DFT results

[GGA-PBEsol] VW₄Ge₂Si₈ (space group Fmm2), v_W⁰ (next to 1 Ge and 9 Si), 45-atom cell, μ_i = μ_i(pure element): formation energy = 3.29 eV
[r²SCAN] Co₇NiSi₁₆ (space group Fm-3m), V_Si⁰, 32f (0.12, 0.12, 0.12), under silicon-rich growth conditions: formation energy = 2.39 eV
[HSE] beta-KP₂BiSe₆, Se_Bi⁰, 40-atom cell, μ_i = μ_i(pure element): formation energy = 2.40 eV
[MS0] ZrNi₄Ag (space group F-43m), Ag_Ni⁰, 24-atom cell, μ_i = μ_i(pure element) (remark: doubtful: it includes the strain energy of another functional's geometry): formation energy = 1.06 eV
[GGA-PBEsol] ordered Sn₀.₅Ge₀.₅O₂ (space group C2/m), V_Ge⁰, 36-atom cell, μ_i = μ_i(pure element): formation energy = 11.33 eV
[HSE] Ca₄MgSe₅ (space group R-3m), V_Se⁰ (site 2 of 3), 40-atom cell, μ_i = μ_i(pure element): formation energy = 4.88 eV
[BEEF-vdW] ordered LaPd₂Sb₁.₅As₀.₅ (space group P-4m2), Pd_Sb⁰ (5-fold site), 30-atom cell, μ_i = μ_i(pure element) (remark: doubtful: it includes the strain energy of another functional's geometry): formation energy = 1.81 eV
[r²SCAN] Y2Si3O3N4 (space group P-421m), neutral Si vacancy, site 4e at 0.36 0.86 0.05, Si-rich: formation energy = 8.22 eV
[r2SCAN+D3(BJ)] K4HClBr2 (space group P2/m), neutral Cu interstitial, 32-atom cell, from the pure elements: formation energy = 2.35 eV